Calculated properties

1. AsTe3 [P321]: r2SCAN+rVV10 volume of the unit cell (Z = 2) 336.7 Å³